DFT results

ScNbS₄ [P2/m]
functional: rev-vdW-DF2
unit cell volume (Z = 1): 123.4 Å³
volume per atom: 20.57 Å³

CaNbBi₂O₈ [Cmmm]
functional: r2SCAN
cell volume V: 332.4 Å³
number of atoms in the cell: 24

Mn3In2Cl8 [P63/mmc]
functional: r²SCAN+rVV10
unit-cell volume (Z = 2): 693.7 Å³

BaPtTeS6 [P312]
functional: PBEsol
volume of the conventional unit cell (Z = 1): 232.6 Å³
volume per atom: 25.85 Å³

MnFe₂O₂F₄ [Pnnm]
functional: r²SCAN+U
unit cell volume (Z = 2): 209.2 Å³
volume per atom: 11.62 Å³

Na₆CuPd₂O₆ [Cmmm]
functional: r2SCAN
unit-cell volume: 511.8 Å³
number of atoms in the cell: 30

ordered AlSe₀.₅S₀.₅ [P3̄m1]
functional: r²SCAN+D3(BJ)
unit-cell volume: 185.7 Å³
number of atoms in the cell: 8
volume per atom: 23.21 Å³

NaLaTiO4 [P4/nmm]
functional: r2SCAN
unit cell volume (Z = 2): 185.1 Å³

K2NaCoF6 [F-43m]
functional: SevenNet-0 (machine-learned potential)
volume of the unit cell: 659.2 Å³
number of atoms in the cell: 40
volume per atom: 16.48 Å³

CuScOS [P4/nmm]
functional: PBEsol
unit cell volume: 105.4 Å³
number of formula units Z: 2
volume per atom: 13.18 Å³

Zn2GeO3 [R3c]
functional: r2SCAN
unit cell volume (hexagonal axes): 584.3 Å³
number of atoms in the cell: 36
volume per atom: 16.23 Å³

Li₆OTe₂ [P3̄m1]
functional: vdW-DF3-opt2
conventional cell volume: 146.2 Å³
number of atoms in the cell: 9

Ba4SSe3 [R-3m]
functional: r2SCAN
unit cell volume (hexagonal axes): 858.9 Å³
number of atoms in the cell: 24

Pb2ZrTiO6 [I4/m]
functional: PBEsol
volume of the conventional unit cell (20 atoms): 259.6 Å³

β-NbON
functional: optB86b-vdW
cell volume V: 128.6 Å³
number of atoms in the cell: 12

Sc3AgC [Pm-3m]
functional: r2SCAN
unit cell volume (5 atoms): 91.90 Å³
volume per atom: 18.38 Å³

La₂Pd₃ZnSi₄ [P4̄m2]
functional: r2SCAN
unit-cell volume: 183.7 Å³
number of formula units Z: 1

Ag2Se [Pbcm]
functional: r²SCAN+D4
cell volume V: 253.7 Å³
number of formula units Z: 4

LaMnSiF [P4/nbm]
functional: r2SCAN
unit-cell volume (32 atoms): 584.0 Å³

Rb2SrCaAs2 [P-4m2]
functional: rev-vdW-DF2
unit-cell volume: 225.9 Å³
number of formula units Z: 1
volume per atom: 37.65 Å³

skutterudite CoP₃
functional: r²SCAN-L
unit cell volume (32 atoms): 461.8 Å³

CaNi2O4 [I41/a]
functional: PBE
unit cell volume: 326.9 Å³
number of atoms in the cell: 28
volume per atom: 11.68 Å³

ordered Ti₂BiSb₀.₅As₂.₅ [Pm]
functional: BEEF-vdW
unit cell volume (12 atoms): 237.4 Å³
volume per atom: 19.78 Å³

TaFe₂As₃ [Pmc2₁]
functional: r²SCAN+rVV10
cell volume V: 1090 Å³
number of atoms in the cell: 72
volume per atom: 15.14 Å³

ordered MgS₀.₂₅Se₀.₂₅Te₀.₅ [Pm]
functional: PET-OMAD-S (machine-learned potential)
unit cell volume: 227.2 Å³
number of atoms in the cell: 8

Pb3HgTe4 [P4/mmm]
functional: PET-OMAD-S (machine-learned potential)
volume of the unit cell (8 atoms): 255.5 Å³

Ti [P6/mmm]
functional: EAM (force field)
cell volume V: 52.47 Å³
number of atoms in the cell: 3
volume per atom: 17.49 Å³

TiNbRh6Ga4 [Cmmm]
functional: r2SCAN
unit cell volume: 338.1 Å³
number of atoms in the cell: 24
volume per atom: 14.09 Å³

PtSbS [P2₁3]
functional: LAK
cell volume (Z = 4): 260.5 Å³

Mo₄WAl [C2/m]
functional: HSE06
unit cell volume (Z = 2): 184.1 Å³

GdSnAl₃ [I4mm]
functional: r2SCAN
volume of the unit cell (Z = 2): 218.6 Å³

epsilon-Fe2N-type V₂C
functional: rSCAN
unit cell volume (Z = 3): 97.04 Å³